First-principles data

Within r2SCAN meta-GGA, NaPdAs [P63/mmc] is found to have a ρ of 6.62 g/cc, an E_coh of 3.05 eV/atom and a DOS(EF) of 0.42 per eV per atom.